Calculated properties

calcium diiodide (No. 136) was studied in LDA, where its cell volume (Z = 2) equals 237.4 Å³. Within HSE06, S1 Sr4 Te3 (No. 65) is found to have a cell volume of 559.3 Å³ and a number of formula units Z of 2. SrPd2Sn (C2/m) was studied in r2SCAN, where its cell volume equals 191.9 Å³ and its number of atoms in the cell equals 8. AlN (Fm-3m) was studied in PBE, where its cell volume (Z = 4) equals 67.41 Å³. PbMgF6 (R-3) was studied in HSE06, where its cell volume (hexagonal axes, 24 atoms) equals 361.2 Å³. Within r²SCAN+rVV10, Bi3SbTe6 (R-3m) is found to have a cell volume (hexagonal axes, Z = 6) of 2066 Å³. aluminium arsenide (No. 136) was studied in PET-OMAD-S (machine-learned potential), where its cell volume equals 192.0 Å³ and its number of atoms in the cell equals 8. beta-manganese(II) pyrovanadate (No. 12) was studied in vdW-DF, where its cell volume (Z = 2) equals 289.6 Å³ and its volume per atom equals 13.16 Å³.